With r2SCAN+D3(BJ), we obtain for MgAgBi (P4/nmm) a density of states within about 0.4 eV of the Fermi level of 0.175 states/eV per atom. Calculations on Ag₁₀InSn (C2/m, No. 12) with GGA-PBEsol yield a density of states within about 0.4 eV of the Fermi level of 0.274 states/eV per atom, a highest zone-centre vibration of the computed cell of 169.2 cm⁻¹ and an energy of mixing from Ag5Sn and Ag5In in the Cmmm structure of -0.007 meV/atom. Calculations on the neutral manganese vacancy (V_Mn) (next to 6 Mn) in Ta₂CrMn₈Al (P3m1, No. 156) (36 atoms per supercell) with GGA-PBEsol yield a density of states within about 0.4 eV of the Fermi level of 1.196 states/eV per atom, a net spin moment of the cell of 0.000 μB and a largest spin moment on one atom of 0.000 μB. With HSE03, we obtain for a neutral N interstitial in Pt3Se4 (R-3m) (28-atom cell) a density of states within about 0.4 eV of the Fermi level of 0.320 states/eV per atom.